Simulation summary

Task: estimate the SevenNet-l3i5 (machine-learned potential) result for trigonal KCdCrBr6 (P312, trigonal).
Answer: cell volume V (9 atoms) 311.2 Å³

Task: estimate the r2SCANh result for orthorhombic lithium thioantimonate (Pmn21, orthorhombic).
Answer: cell volume V (16 atoms) 349.8 Å³

Task: estimate the HSE06+D3 result for orthorhombic LuAlTe3 (Pnnm, orthorhombic).
Answer: cell volume V 626.6 Å³, number of formula units Z 4 and volume per atom 31.33 Å³

Task: estimate the MACE-MPA-0 (machine-learned potential) result for orthorhombic Na2Bi2Te3Se (Imm2, orthorhombic).
Answer: cell volume V 507.2 Å³ and number of formula units Z 2

Task: estimate the r2SCAN+U+rVV10 result for CoWI5 (Cmme).
Answer: cell volume V 1083 Å³ and number of formula units Z 4

Task: estimate the DFT (r2SCAN) result for trigonal WN2H (P3m1, trigonal).
Answer: cell volume V 39.88 Å³ and number of formula units Z 1

Task: estimate the optB86b-vdW result for trigonal Pb2Se3 (P-3m1, trigonal).
Answer: cell volume V (5 atoms) 139.6 Å³

Q: What does DFT-PBEsol give for monoclinic indium(I) sulfide (C2/m, monoclinic)?
A: The cell volume V is 298.7 Å³ and the number of formula units Z is 4.